Within optB86b-vdW, TiTaNi₂Si₄ (Pmm2, #25) is found to have a volume of the conventional unit cell of 107.7 Å³ and a number of atoms in the cell of 8.

Within PBEsol, MgTiN₂ (Pmmn, #59) is found to have a cell volume V (8 atoms) of 94.44 Å³.

Sn4S3SeTe4 (P3m1) was studied in BEEF-vdW (remark: doubtful: it relaxed to a cell whose proportions differ from the given one's by over 8%), where its unit-cell volume equals 369.1 Å³, its number of formula units Z equals 1 and its volume per atom equals 30.76 Å³.

SnWO₅ (I4mm, #107) was studied in MACE-MPA-0 (machine-learned potential), where its unit cell volume (14 atoms) equals 271.3 Å³.